Computed values

## Zn3TeS2 (Imm2)
r2SCAN results
shear modulus: 32 GPa
Young's modulus: 82 GPa

## MgRhBi (F-43m)
r2SCAN+rVV10 results
shear modulus: 32 GPa
Young's modulus: 85 GPa

## hexagonal Na3Sb
r2SCAN+rVV10 results
shear modulus: 14.4 GPa
Young's modulus: 35.5 GPa
Poisson ratio: 0.23
density: 2.75 g/cm³
hydrostatic bulk modulus: 21.8 GPa
universal anisotropy index: 0.69
measured: density = 2.67 g/cm³ (Na3As type)

## CaNiRuB2 (I-4m2)
r2SCAN results
shear modulus: 71.5 GPa
Young's modulus: 173 GPa
Poisson ratio: 0.21
density: 5.36 g/cm³
hydrostatic bulk modulus: 88.8 GPa
universal anisotropy index: 1.3

## In4Se3S (P63mc)
r2SCAN+rVV10 results
shear modulus: 15.6 GPa
Young's modulus: 39.7 GPa
Poisson ratio: 0.27
density: 5.27 g/cm³
hydrostatic bulk modulus: 26.2 GPa
universal anisotropy index: 1.3

## LaMnSi (P4/nmm)
r2SCAN results
shear modulus: 41 GPa
Young's modulus: 100 GPa

## A-site-ordered perovskite PrCu3Fe4O12
r2SCAN+U results
shear modulus: 104 GPa
Young's modulus: 268 GPa
Poisson ratio: 0.29
density: 6.09 g/cm³
hydrostatic bulk modulus: 208 GPa
universal anisotropy index: 0.00

## GdB2 (P6/mmm)
r2SCAN results
shear modulus: 122 GPa
Young's modulus: 287 GPa
Poisson ratio: 0.18
density: 7.96 g/cm³
hydrostatic bulk modulus: 150 GPa
universal anisotropy index: 0.24
measured: density = 7.92 g/cm³ (hexagonal, theoretical density)

## Y7Al2Te2 (Imm2)
r2SCAN results
shear modulus: 31.4 GPa
Young's modulus: 79.8 GPa
Poisson ratio: 0.27
density: 4.90 g/cm³
hydrostatic bulk modulus: 58.2 GPa
universal anisotropy index: 0.68

## Ta3W (P2/m)
r2SCAN results
shear modulus: 71.6 GPa
Young's modulus: 194 GPa
Poisson ratio: 0.36
density: 17.3 g/cm³
hydrostatic bulk modulus: 227 GPa
universal anisotropy index: 0.03

## LaNiAgSn2 (P4/nmm)
r2SCAN results
shear modulus: 38.7 GPa
Young's modulus: 101 GPa
Poisson ratio: 0.31
density: 8.15 g/cm³
hydrostatic bulk modulus: 88.7 GPa
universal anisotropy index: 0.33

## TiGeSi (Cmcm)
r2SCAN results
shear modulus: 94.7 GPa
Young's modulus: 227 GPa
Poisson ratio: 0.20
density: 5.43 g/cm³
hydrostatic bulk modulus: 120 GPa
universal anisotropy index: 0.32

## Ti6ZnGa (Pm-3)
r2SCAN results
shear modulus: 74.9 GPa
Young's modulus: 185 GPa
Poisson ratio: 0.23
density: 5.47 g/cm³
hydrostatic bulk modulus: 116 GPa
universal anisotropy index: 0.05

## BaSr3Au2 (C2/m)
r2SCAN results
shear modulus: 8.9 GPa
Young's modulus: 23.2 GPa
Poisson ratio: 0.30
density: 5.53 g/cm³
hydrostatic bulk modulus: 19.3 GPa
universal anisotropy index: 0.52

## Zr3TiSb2 (Immm)
r2SCAN results
shear modulus: 45.6 GPa
Young's modulus: 121 GPa
Poisson ratio: 0.33
density: 7.20 g/cm³
hydrostatic bulk modulus: 115 GPa
universal anisotropy index: 1.4

## CaLa2ScTe4 (P2/m)
r2SCAN+rVV10 results
shear modulus: 27.6 GPa
Young's modulus: 71.3 GPa
Poisson ratio: 0.29
density: 5.88 g/cm³
hydrostatic bulk modulus: 56.6 GPa
universal anisotropy index: 3.1